Computed values

1. BaZnAlSi2 (space group I-4m2): r²SCAN K_0 65 GPa
2. cubic GaAs: optB86b-vdW K_0 64 GPa; vs measured: bulk modulus = 75 GPa (cubic)
3. orthorhombic cesium magnesium zinc arsenide CsMg2Zn2As3 (space group Pmmm): PET-OMAD-S+D3(BJ) (machine-learned potential) K_0 38 GPa
4. hexagonal NbCoGa intermetallic (space group P-62m): r²SCAN K_0 191 GPa
5. rhombohedral Mg4Rh2Ag intermetallic (space group R-3m): r²SCAN K_0 82 GPa
6. tetragonal Ca2PdZn3Ga4 intermetallic (space group P-4m2): r²SCAN K_0 70 GPa
7. orthorhombic calcium indium nitride Ca2InN (space group Cmcm): PBEsol K_0 48 GPa
8. trigonal LiB26N26 (space group P-3): r2SCAN+D4 K_0 148 GPa
9. trigonal francium titanium hydride Fr2TiH6 (space group P-3m1): PET-MAD-S 1.6+D3(BJ) (machine-learned potential) K_0 17 GPa
10. Zr4PtGa (space group I422): PET-OMat-S (machine-learned potential) K_0 109 GPa
11. hexagonal ordered Ta0.5Nb0.5Se2 (space group P-6m2): r2SCAN+rVV10 K_0 45 GPa
12. tetragonal Sr2SbBr (space group P4/mmm): SOGGA K_0 31 GPa
13. rhombohedral titanium aluminum carbide Ti2AlC (space group R3m): r²SCAN K_0 145 GPa; vs measured: Ti2AlC (MAX phase, P63/mmc): bulk modulus = 144 GPa
14. orthorhombic niobium chromium zinc boride Nb2CrZnB4 (space group Pmmm): r²SCAN K_0 210 GPa
15. cubic bismuth rhenium oxide Bi3ReO8 (space group I213): r²SCAN K_0 42 GPa
16. tetragonal ordered SrRhGe0.5Si0.5 (space group P4mm): PBEsol K_0 38 GPa